Ti2AgYO6 in Pmn2_1 by MACE-MPA-0 (machine-learned potential) → unit cell volume 232.4 Å³, number of atoms in the cell 20
In5N4 in R-3m by vdW-DF3-opt1 → unit cell volume (hexagonal axes) 381.9 Å³, number of formula units Z 3
Pm2CN2S2 in C2/m by r2SCAN → unit cell volume 262.9 Å³, number of atoms in the cell 14, volume per atom 18.78 Å³
In7Cs2Sb in P4mm by r2SCAN+rVV10 → unit cell volume 323.4 Å³, number of formula units Z 1, volume per atom 32.34 Å³
Mn2KO3 in Cmc2_1 by r2SCAN+U → unit cell volume 363.6 Å³, number of formula units Z 4
KNaTi2O4 in R-3m by r2SCAN → unit cell volume (hexagonal axes, 24 atoms) 277.9 Å³
Mg3HgTe3Se in Pm by LDA → unit cell volume 245.9 Å³, number of formula units Z 1
Na2K2OI2 in I4/mmm by SevenNet-l3i5+D3(BJ) (machine-learned potential) → unit cell volume (14 atoms) 423.8 Å³
TiGeO4 in I-4m2 by PBEsol → unit cell volume (12 atoms) 133.4 Å³
CuGePSe in R3m by r2SCAN → unit cell volume (hexagonal axes, 12 atoms) 244.1 Å³
CrWB in Pmma by r2SCAN → unit cell volume (18 atoms) 192.6 Å³, volume per atom 10.70 Å³
Hg3CdSe4 in I-42m by LDA → unit cell volume 444.2 Å³, number of formula units Z 2